First-principles data

compound  symmetry  functional  remark  result
Y2AuGa3  P3m1  DFT-PBEsol  -  net magnetic moment per formula unit 0.00 μB
Ag2CdGeTeSe3  Cm  r²SCAN+rVV10  -  total magnetic moment 0.00 μB per formula unit
AgNiO2  P2_1/m  DFT (r2SCAN)  -  net moment 0.00 μB/formula unit
SrPt3As  P4mm  DFT-PBE  -  net magnetic moment 0.00 μB/formula unit
laurionite-type Ba(OH)I  -  r²SCAN+rVV10  -  net magnetic moment per formula unit 0.00 μB
Ir7As5Te3Se8  R3  r²SCAN+rVV10  -  total magnetic moment 0.00 μB/formula unit
cubic spinel CuRh2O4  -  DFT-PBEsol  -  total magnetic moment 0.73 μB per formula unit
Na2ZnSnS4  I-42m  DFT (r2SCAN)  -  magnetic moment 0.00 μB/formula unit
Ba3Mn2RuO9  R3m  r²SCAN+U  -  magnetic moment 0.00 μB/formula unit
BaMo2P2  I4/mmm  DFT-PBEsol  -  magnetic moment 0.00 μB/formula unit
In2TiF6  C2/m  r²SCAN+U  -  total magnetic moment 0.00 μB/formula unit
LiFeI4  P2/m  DFT (LDA)  another spin order may be lower  net moment per formula unit 4.23 μB